HSE06 gives the (210) surface of NaH (space group Fm-3m) (ending in NaH over NaH, from the bulk band edges) a surface electron affinity of 0.18 eV.
r²SCAN gives a neutral missing O atom in Bi₃IrO₇ (space group P-1) (2i, frac. coords. 0.47 0.36 0.17, μ_O at the O-rich limit) a formation energy before relaxation of 2.93 eV and a ΔM_net of 0.1 Bohr magnetons.
r2SCAN+rVV10 gives CrGa2Se4 (space group P-3m1) (on the lattice of CrGa2S4) a mean nearest-neighbour (NN) spacing of 2.364 angstrom and a mean distance between the Se site and its first-shell neighbors of 2.429 angstrom.
r2SCAN shifted to the HSE06 gap predicts that K4Sc3GaO8 (space group R-3m) has an index of refraction at 589 nm for light polarized perpendicular to the c-axis of 1.92 and a refractive index along the c axis at 589 nm of 1.83.
LDA gives a (11-20) slab of Ga₄AlN₂P₃ (space group R3m) (7.2 Å thick film) a surface electron affinity of 4.55 eV.
GGA-PBEsol predicts that monoclinic HfMo₂O₈ (space group C2/c) (ε_biax = +2% in the (001) plane) (remark: without LO-TO splitting) has a highest optical phonon frequency at Γ of 1005 cm-1.
r2SCAN + spin-orbit coupling gives CuBSe₂ (space group C2/m) (remark: The undoped crystal's own electrons and holes change the coefficient by 10 μV/K or more up to 10²¹ per cm³ at 300 K, up to 10²¹ at 600 K and up to 10²¹ at 900 K, and the second set's often at heavier doping and lower temperature too. Those values hang on the overlap, and on giving electrons and holes the same relaxation time. r2SCAN can close a real gap) an intrinsic σ/τ at room temperature of 130 ×10¹⁸ per Ω m s, an intrinsic σ/τ at 600 K of 130 ×10¹⁸ per Ω m s and an intrinsic σ/τ at 900 K of 140 ×10¹⁸ per Ω m s.
GGA-PBEsol gives Mn₂IrIn (space group F-43m) (remark: not the ground state) a wavenumber of the lowest-lying optical phonon at the Brillouin zone centre (negative if imaginary) of 126.6 cm-1.